DFT results

Calculations on tetragonal calcium molybdenum oxide [P4/nbm, No. 125] with HSE (remark: doubtful: two programs disagree under PBEsol) yield an extinction coefficient at 193 nm of 1.266.